compound	space group	functional	electronic part of the relative permittivity (εel)	minimum optical phonon frequency at q = 0 [1/cm]	max. Gamma-point phonon frequency (incl. LO/TO splitting) [1/cm]
rubidium telluride Rb2Te5	C2/m	HSEsol	10.60	48	176